Simulation summary

Calculations on triclinic BrDyO4W (space group P-1, #2) with DFT (r2SCAN) yield an E(VB) − E(VB−1) of 0.54 eV.
With DFT (r2SCAN), we obtain for hexagonal thallium(I) phosphate (space group P63, #173) an E(VB) − E(VB−1) of 0.00 eV.
With DFT (r2SCAN), we obtain for cubic ordered BaHf0.5Ti0.5O3 (space group Fm-3m, #225) an E(VB) − E(VB−1) of 0.00 eV.
With DFT (r2SCAN), we obtain for rhombohedral O6PdSr3Zn (space group R-3c, #167) an E(VB) − E(VB−1) of 0.07 eV.
Calculations on CsCa(N3)3·H2O (space group P-1) with DFT (r2SCAN) yield an E(VB) − E(VB−1) of 0.03 eV.
With r2SCAN+rVV10, we obtain for rhombohedral At2Cd (space group R-3m, #166) an E(VB) − E(VB−1) of 0.00 eV.
Calculations on monoclinic C12H18N6O (space group C2/c, #15) with r2SCAN+rVV10 yield an E(VB) − E(VB−1) of 0.04 eV.
Calculations on KNbSe2 (space group P63/mmc) with DFT (r2SCAN) yield an E(VB) − E(VB−1) of 0.46 eV.